Computed values

[r2SCAN] Hf1 Ir2 Y1 (P4/mmm): cell volume = 74.79 Å³, number of formula units Z = 1
[r2SCAN] YPO4 (yttrium phosphate) (Cmcm): volume of the unit cell = 290.4 Å³, number of atoms in the cell = 24, volume per atom = 12.10 Å³
[PBEsol] orthorhombic bismuth ferrite (remark: not the ground state): conventional cell volume (20 atoms) = 227.1 Å³, volume per atom = 11.36 Å³
[r2SCAN] Nb2 Ni1 Ru1 Sn2 (I-42d): unit-cell volume = 449.3 Å³, number of atoms in the cell = 24
[r²SCAN+U] Cs2 Fe1 Ni1 O4 (I-4): unit cell volume = 291.2 Å³, number of atoms in the cell = 16
[SevenNet-0 (machine-learned potential)] Li4TiO4 (lithium orthotitanate) (Cmcm): cell volume (Z = 4) = 371.9 Å³
[r2SCAN] As2 Ba1 Ge1 Mn4 (P4/mmm): unit cell volume (Z = 1) = 170.4 Å³
[LDA] VPt2Te6 (C2/m): volume of the conventional unit cell (18 atoms) = 442.0 Å³